Computed values

Ca4 Mn3 Zn1 [Pmm2, no. 25], at 3 GPa; DFT-PBEsol; computed band gap 0.0 eV
Co3 Ni2 Pt1 W2 [Pmm2, no. 25]; DFT-PBEsol; energy of formation -0.1 eV per atom
Cu1 Mn1 S4 Tl2 [Fddd, no. 70]; r2SCAN shifted to the HSE06 gap; computed onset above band gap 0.16 eV; onset of direct absorption at 10 per μm 1.44 eV; direct absorption at 589 nm 18 per μm; efficiency of an ideal solar cell 0.5 μm thick by direct absorption 25.7 %
Ag1 Al1 Se4 Ti1 [I-4, no. 82], on the lattice of AgAlSnSe4; DFT-HSE06; mean electron mass 0.93 electron masses
In1 Pt1 Sr1 [Pnma, no. 62], neutral strontium vacancy, Sr-rich; DFT-r2SCAN; unrelaxed formation energy 3.06 eV; change of net moment 0.0 μB
As6 Pt4 Sr1 [C2/c, no. 15], negative charge carriers (e⁻); r2SCAN + spin-orbit coupling (remark: The undoped crystal's own electrons and holes change the coefficient by 10 μV/K or more up to 10¹⁹ per cm³ at 600 K and up to 10¹⁹ at 900 K, and the second set's often at heavier doping and lower temperature too. Those values hang on the gap, and on giving electrons and holes the same relaxation time. r2SCAN usually makes a gap too narrow. HSE06 gives these bands a gap of 0.49 eV); Seebeck coefficient at 300 K (doping 1e+18 per cm³) -420 μV/K; Seebeck coefficient at 300 K (doping 1e+19 per cm³) -230 μV/K; Seebeck coefficient at 300 K (doping 1e+20 per cm³) -79 μV/K; Seebeck coefficient at 300 K (doping 1e+21 per cm³) -25 μV/K
Ho1 I1 S1 [Pmmn, no. 59], at 600 K; r2SCAN+rVV10; median speed (heat carriers along the best direction) 1.3 km/s; median lifetime (heat carriers along the best direction) 4.0 ps
Co4 Hf1 Zn4 Zr3 [Cm, no. 8]; DFT-r2SCAN; computed band gap 0.0 eV
As2 Ba1 Zn2 [P-3m1, no. 164]; DFT-r2SCAN; energy above hull 39 meV/atom; cohesive energy 2.94 eV/atom; density 5.76 g/cm³
VCu6In [P4/mmm], on the lattice of VPd6In; DFT-PBEsol; bulk modulus 62 GPa
Ca3 La1 Zn4 [P4/mmm, no. 123]; DFT-r2SCAN; width of hyperbolic range 0.00 eV; mean interband ε2 from 800 to 2500 nm 36
Mg2ZrGeN4 [Pmn21]; PET-OMat-S (machine-learned potential); lowest optical phonon at the zone centre (negative if imaginary) 122.2 cm⁻¹
Ge1 Rh2 [Pnma, no. 62]; DFT-r2SCAN; superconducting gap 0.15 meV; gap spread 33 %; London penetration depth 80 nm; coherence length 240 nm; Sommerfeld coefficient with phonon enhancement 8.5 mJ/(K² mol of formula units); states of both spins at Fermi level 0.81 per eV per atom
O5 S1 Sc2 Sr3 [P4/mmm, no. 123], +2.25% biaxial strain in the (001) plane; DFT-PBEsol; lowest optical phonon at the zone centre (negative if imaginary) -53.57 cm⁻¹; mean electronic relative permittivity 4.671; long-wavelength refractive index (mean over directions) 2.161; birefringence (extraordinary less ordinary index) -0.013
monoclinic double perovskite Sr2InNbO6, fluorine-on-oxygen substitution, site 4e at 0.26 0.73 0.46, in the growth that favours it most; r2SCAN with HSE06 band edges (remark: further charges may be stable); formation energy with Fermi level at valence band top (charge +1) -2.55 eV; formation energy with Fermi level at valence band top (charge 0) 1.69 eV; formation energy with Fermi level at valence band top (charge -1) 7.20 eV
Al2 Be1 S4 [I-42m, no. 121]; DFT-HSE06; computed least direct gap 4.00 eV